SrLaAuTe3 [No. 11] | r2SCAN+rVV10 | E_above_hull: 71 meV per atom | cohesive energy per atom: 4.35 eV atom⁻¹ | ρ: 6.72 g cm⁻³ | heat of formation with spin-orbit effects included: -1.420 eV atom⁻¹
erbium niobate (ErNbO4) [No. 15], 300 K | r2SCAN | κph: 5.1 W m⁻¹ K⁻¹ | phonon thermal conductivity of the isotopically pure crystal: 5.1 W m⁻¹ K⁻¹ | κ_lat (grain size 100 nm): 3.8 W m⁻¹ K⁻¹ | lattice thermal diffusivity αL: 2.0 mm²/s | isochoric volumetric heat capacity: 2.62 MJ/(m³ K) | heat-capacity-weighted anharmonic phonon linewidth as a percentage of frequency: 2.4
SrSnSe2 [No. 8] | r2SCAN+rVV10 | E_form: -1.42 eV atom⁻¹
Cs4RbAu2H [No. 12] | r2SCAN | E_form: -0.21 eV atom⁻¹
Hf2ZrS2Se4 [No. 156], neutral S monovacancy (next to 3 Zr), 36-atom host supercell | r2SCAN+rVV10 (remark: doubtful: the moment doesn't fit the electron count, so bands are partly filled on this k-mesh) | calculated highest occupied to lowest unoccupied eigenvalue gap: 0.000 eV
Co4Si [No. 87] | r2SCAN | avg. spin mag. moment per Co (own + induced): 1.59 Bohr magnetons
Ba2RhN [No. 123] | r2SCAN+rVV10 | principal EFG component Vzz at the N site: -3.62 ×10²¹ V/m² | N quadrupolar asymmetry parameter ηQ: 0.00 | modulus of the nitrogen nuclear quadrupole coupling e²Qq/h: 1.79 MHz | highest nuclear quadrupole resonance frequency of nitrogen: 1.34 MHz
Ba2AuAl4Ge3 [P-4m2] | r2SCAN | calculated bandgap energy: 0.00 eV
Rb2LiPbBr5 [No. 36] | r2SCAN+rVV10 | Rb 4p electron count per atom (filled states): 6.0 | rubidium 4p band centre (filled states only, valence band top at zero): -9.16 eV | Pb 6s electron count per atom (filled states): 2.0 | lead 6s band centre (filled states only, valence band top at zero): -6.33 eV | Pb 6p electron count per atom (filled states): 1.4 | Br 4p electron count per atom (filled states): 5.6
BiMgO(AsO4) [No. 2], 600 K | r2SCAN | 100 × F_cubic/F_harmonic at classical thermal displacements: 21 | four-phonon share of heat-carrying phonon scattering in per cent: 11 | coherences' conductivity κC as a percentage of total lattice thermal conductivity: 19
P2Se3 [P21/c] | r2SCAN+rVV10 | elastic shear modulus: 12 GPa | elastic modulus: 31 GPa
K2PtCl4(111) grown on AgScO2(01-12) | r2SCAN+rVV10 with HSE06 band edges | valence band discontinuity ΔEv (positive if higher in the film): -0.35 eV | conduction band discontinuity ΔEc (positive if higher in the film): -0.80 eV
SrAu2Si [No. 63] | HSE06 | calculated bandgap energy: 0.00 eV
Mg3SnN [No. 221] | r2SCAN | elastic shear modulus: 34 GPa | elastic modulus: 89 GPa
CsLiNpS3 [Cmcm] | r2SCAN+rVV10 | E_above_hull: 0.0 meV per atom | cohesive energy per atom: 4.53 eV atom⁻¹ | ρ: 4.92 g cm⁻³ | heat of formation with spin-orbit effects included: -1.771 eV atom⁻¹
ordered Rb0.25K0.75NO3 [No. 155] | r2SCAN | density of states effective mass for electrons: 2.3 m_0 | CB effective density of states at 300 K: 8.7e+19 per cm³ | energy separation between the two lowest conduction bands: 0.30 eV | hole effective mass mh*: 30 m_0 | mdh*: 13 m_0 | valence-band effective DOS at 300 K: 1.2e+21 per cm³
RbRhNp2S4 [Cmcm] | r2SCAN | bulk resistivity times mean free path along the axis where the product is largest: 584 ×10⁻¹⁶ Ω m² | spin polarization of the current: 12 %
Fe–Zr metallic glass (87 at.% Fe and 13 at.% Zr) | r2SCAN (remark: a learned potential made the glass) | mass density: 7.503 g cm⁻³ | average atomic coordination: 12.585 | mean bond length: 2.669 angstrom | ΔEf: 0.078 eV atom⁻¹
ordered Ga0.5Al0.5P [No. 115], 300 K | r2SCAN | 100 × F_cubic/F_harmonic at classical thermal displacements: 15 | four-phonon share of heat-carrying phonon scattering in per cent: 6 | coherences' conductivity κC as a percentage of total lattice thermal conductivity: 0.00
proustite silver thioarsenite, electron transport | r2SCAN with spin–orbit coupling | thermopower at 300 K for a doping level of 1e+18 cm⁻³: -524 uV/K | thermopower at 300 K for a doping level of 1e+19 cm⁻³: -330 uV/K | thermopower at 300 K for a doping level of 1e+20 cm⁻³: -161 uV/K | thermopower at 300 K for a doping level of 1e+21 cm⁻³: -57 uV/K
Sr2Pd4ZnSb3 [P-4m2] | r2SCAN | avg. Bader charge (Sr): 1.43 e | avg. Bader charge (Pd): -0.70 e | avg. Bader charge (Zn): 0.28 e | avg. Bader charge (Sb): -0.11 e
L10 NiFe | r2SCAN (remark: without LO-TO splitting) | highest Γ-point phonon frequency: 307 1/cm
K2Ce(NO3)6 [P21/c] | r2SCAN with spin–orbit coupling | valence-band spin-splitting energy: 0.00 meV | valence-band spin-splitting coefficient α: 0.00 eV Å | conduction band spin-splitting energy: 0.00 meV | conduction-band spin-splitting coefficient α: 0.00 eV Å
yttrium pentaphosphide (YP5) [No. 11], Se at the P position, defect at 4f (0.29, 0.53, 0.4), synthesis conditions under which it forms most readily | r2SCAN with HSE06 band edges (remark: further charges may be stable) | formation energy at the VBM for charge state +1: 0.58 eV | formation energy at the VBM for charge state 0: 1.25 eV
LiCeI3 [No. 11] | r2SCAN+U | volume: 38.6 Å^3/atom
TaMo2Mn [No. 71] | r2SCAN | lowest zone-center optical phonon frequency (negative if imaginary): 149.7 1/cm
MnIr5 [No. 10] | r2SCAN | Fermi-level DOS including spin-orbit effects: 0.75 per eV per atom | cohesive energy including spin-orbit coupling: 6.03 eV atom⁻¹
Li2AgInCl6 [No. 146] | PBEsol | lowest zone-center optical phonon frequency (negative if imaginary): 40.68 1/cm | direction-averaged optical dielectric constant: 3.811 | mean long-wavelength refractive index: 1.952
Pt2NiSi [Fmmm] | PBEsol (remark: doubtful: the average over energy may be far from the value at the Fermi level itself, and can even change the other way) | average DOS within approximately ±0.4 eV of the Fermi level: 0.506 states/eV per atom
NbFe2Ni8 [No. 12] | HSE06 | calculated bandgap energy: 0.00 eV
Cu2Cd3Sn [No. 65] | r2SCAN+SOC | average DOS within approximately ±0.2 eV of the Fermi level: 0.321 states/eV per atom
ordered BeGe0.5Si0.5P2 [No. 82] | HSE06 with spin–orbit coupling | undoped thermopower S at 900 K with relaxation time inversely proportional to the DOS: -549 uV/K